Computed values

With r2SCAN meta-GGA, we obtain for Ga₈Pt₃Y₃ [C2/m, no. 12] a cell volume V of 505.1 Å³ and a number of formula units Z of 2. Calculations on CdO₂Se₂Sr₂Zn [P3m1, no. 156] with LAK yield a cell volume V (8 atoms) of 182.0 Å³ and a volume per atom of 22.75 Å³. Calculations on Bi [Im-3m] with DFT-LDA yield a unit cell volume (2 atoms) of 59.47 Å³. Calculations on Hf₂O [P4₂/mnm, no. 136] with r2SCAN meta-GGA (remark: doubtful) yield a volume of the conventional unit cell (Z = 2) of 92.50 Å³. Calculations on Ga₂Li₃ [R3̄m, no. 166] with r²SCAN+rVV10 yield a cell volume V (hexagonal axes) of 221.1 Å³, a number of atoms in the cell of 15 and a volume per atom of 14.74 Å³. With SevenNet-l3i5 (machine-learned potential), we obtain for Co4Ni3Ir [P2/m] a volume of the unit cell of 90.77 Å³, a number of formula units Z of 1 and a volume per atom of 11.35 Å³. With revPBE+D3(BJ), we obtain for Al8Te2Se3S3 [P3m1] a cell volume V of 382.6 Å³ and a number of formula units Z of 1. Calculations on FeCoPtNi5 [P4/mmm] with DFT (PBE) yield a volume of the unit cell of 93.40 Å³ and a number of atoms in the cell of 8. With r²SCAN+SOC, we obtain for SiV₂ [I4/mcm, no. 140] a conventional cell volume (12 atoms) of 157.2 Å³ and a volume per atom of 13.10 Å³. Calculations on AlAs₂Ga₂N [I4̄m2, no. 119] with PET-OMat-S+D3(BJ) (machine-learned potential) yield a unit cell volume (Z = 2) of 221.9 Å³ and a volume per atom of 18.49 Å³. With HSE06 hybrid DFT, we obtain for AgI₄KLi₂ [Aem2, no. 39] a conventional cell volume of 1253 Å³ and a number of formula units Z of 4. Calculations on Ag2SeBr6 [Fm-3m] with r2SCAN meta-GGA yield a unit cell volume (Z = 4) of 1022 Å³. Calculations on B₂Fe₅V₃ [P4/mbm, no. 127] with r2SCAN meta-GGA yield a conventional cell volume of 202.4 Å³, a number of atoms in the cell of 20 and a volume per atom of 10.12 Å³. With r²SCAN+rVV10, we obtain for Al₂Te₅ [C2/m, no. 12] a unit cell volume (14 atoms) of 454.9 Å³. With r²SCAN+D3, we obtain for F₄LiLu [I4₁/a, no. 88] a volume of the conventional unit cell of 271.7 Å³ and a number of formula units Z of 4. With HSE06 hybrid DFT, we obtain for KSbTe2 [P4mm] a unit cell volume of 158.0 Å³, a number of atoms in the cell of 4 and a volume per atom of 39.51 Å³. Calculations on Mg2Hg2SSe3 [P3m1] with DFT (PBEsol) yield a volume of the conventional unit cell (8 atoms) of 213.4 Å³. With DFT (PBEsol), we obtain for V4RhPt [F-43m] a unit cell volume (24 atoms) of 313.9 Å³. Calculations on wurtzite CdO [P6₃mc, no. 186] with r2SCAN meta-GGA yield a cell volume V (Z = 2) of 64.99 Å³ and a volume per atom of 16.25 Å³. Calculations on In₂La₂O₈Rb₃Tl [C2/m, no. 12] with r2SCAN meta-GGA yield a unit-cell volume (32 atoms) of 563.4 Å³. Calculations on MoN₂Ti [P3m1, no. 156] with DFT (PBEsol) yield a conventional cell volume of 115.4 Å³ and a number of atoms in the cell of 12. Calculations on eta-AuSn4 [Ccce] with DFT (PBEsol) yield a volume of the conventional unit cell (20 atoms) of 497.9 Å³ and a volume per atom of 24.90 Å³. With DFT (PBEsol), we obtain for CaP [P6̄2m, no. 189] a cell volume of 280.3 Å³ and a number of formula units Z of 6. With MACE-MPA-0 (machine-learned potential), we obtain for MoNi [Pm3̄m, no. 221] a unit cell volume of 26.89 Å³ and a number of formula units Z of 1. With DFT-LDA, we obtain for TiNbSi [P4/nmm] a unit-cell volume (6 atoms) of 95.66 Å³ and a volume per atom of 15.94 Å³. Calculations on InMgZn₆ [P6̄m2, no. 187] with PET-OMAD-S (machine-learned potential) yield a volume of the unit cell of 130.5 Å³ and a number of atoms in the cell of 8. With mBEEF, we obtain for N₂Si [Pa3̄, no. 205] a volume of the unit cell of 86.96 Å³ and a number of atoms in the cell of 12. With r2SCAN meta-GGA, we obtain for YPtF7 [P21/c] a cell volume V (Z = 4) of 502.6 Å³. Calculations on β-brass (ZnCu) [Pm-3m] with HSE06 hybrid DFT yield a volume of the conventional unit cell (2 atoms) of 26.04 Å³. Calculations on AsIn₂Sb [Cm, no. 8] with LAK yield a unit cell volume of 539.7 Å³ and a number of atoms in the cell of 16. With PET-OMAD-S (machine-learned potential), we obtain for GaIn₃N₇Sc₃ [R3m, no. 160] a cell volume (hexagonal axes, Z = 3) of 483.5 Å³. With r2SCAN meta-GGA, we obtain for Y2HfRh5B2 [P4/mbm] a cell volume V (Z = 2) of 298.6 Å³.